DFT results

- CuRh<sub>5</sub>S<sub>8</sub> [F-43m]: r²SCAN nearest neighbours (Cu–S) 2.28 Å, nearest neighbours (Rh–S) 2.29 Å